DFT results

With r2SCAN+rVV10, we obtain for copper(I) chloride (CuCl) (space group Fm-3m) a unit-cell volume of 128.6 Å³ and a number of atoms in the cell of 8. Calculations on Pt4La2Ge3P (space group P-4m2) with r2SCAN yield a unit-cell volume (Z = 1) of 191.7 Å³. Calculations on NbScP2 (space group Pmc2_1) with r2SCAN yield a unit-cell volume (Z = 2) of 128.4 Å³ and a volume per atom of 16.05 Å³. With PBEsol, we obtain for SnRh3Sr2 (space group R-3m) a unit-cell volume (hexagonal axes) of 359.9 Å³ and a number of formula units Z of 3.